DFT results

Q: What does PET-MAD-S 1.6 (machine-learned potential) give for AlCuPt2 (Pmmm)?
A: The unit-cell volume is 55.29 Å³ and the number of formula units Z is 1.

Task: estimate the r2SCAN meta-GGA result for TiYSi (P4/nmm).
Answer: volume of the unit cell (Z = 2) 123.6 Å³

Q: What does r2SCAN+rVV10 give for AlScPdTe5 (P3m1)?
A: The cell volume V (Z = 3) is 685.2 Å³.

Q: What does MACE-MPA-0 (machine-learned potential) give for Ni5Gd (P6/mmm)?
A: The volume of the conventional unit cell (Z = 1) is 82.61 Å³.

Q: What does r2SCAN meta-GGA give for PaTl2Rb3O6 (P-3m1)?
A: The unit-cell volume (Z = 1) is 255.6 Å³.

Q: What does vdW-DF2 give for Ti4ZnPbC2 (P-6m2)?
A: The unit cell volume is 127.0 Å³ and the number of atoms in the cell is 8.

Q: What does r2SCANh give for Na2MoO4 (Fd-3m)?
A: The unit-cell volume (56 atoms) is 739.2 Å³ and the volume per atom is 13.20 Å³.

Task: estimate the HSE06+D3 result for Cd2GeS4 (I-42m).
Answer: volume of the unit cell (14 atoms) 337.8 Å³

Q: What does DFT (PBEsol) give for ordered Cd0.5Hg0.5S0.5Te0.5 (R3m)?
A: The cell volume V (hexagonal axes, 12 atoms) is 356.0 Å³.

Task: estimate the PET-OMat-S+D3(BJ) (machine-learned potential) result for zirconium tetrachloride (P2/c).
Answer: volume of the unit cell (10 atoms) 276.6 Å³ and volume per atom 27.66 Å³

Task: estimate the PET-OMAD-S (machine-learned potential) result for W3NbTa2C5 (P1).
Answer: cell volume 123.1 Å³ and number of atoms in the cell 11

Q: What does r2SCAN meta-GGA give for VTi4 (I4/m)?
A: The unit cell volume is 165.1 Å³, the number of formula units Z is 2 and the volume per atom is 16.51 Å³.